DFT results

| compound | symmetry | method | result |
|---|---|---|---|
| K3La3HfS8 | R-3m | r2SCAN+rVV10 | Vzz(K) -1.61 ×10²¹ V/m²; electric field gradient asymmetry η at the potassium nucleus 0.20; absolute value of eQV_zz/h at the potassium nucleus 2.35 MHz; max. NQR freq. (K) 1.18 MHz; Vzz(La) 9.22 ×10²¹ V/m²; electric field gradient asymmetry η at the lanthanum nucleus 0.22 |
| Sr2Rh2Ge | Fdd2 | r²SCAN | imaginary part of the dielectric constant due to interband transitions at 3 eV 10; imaginary part of the dielectric constant due to interband transitions at 5 eV 5.4 |
| SrCo3(CO3)4 | R3 | r2SCAN+U shifted to the HSE06 gap | ordinary refractive index at 589 nm 1.83; refractive index nc at 589 nm 1.63 |
| Rb6I2BrCl3 | C2/m | HSE | computed minimum direct energy gap 4.93 eV; computed band gap in the presence of spin-orbit coupling 4.67 eV; computed direct band gap with SOC 4.67 eV |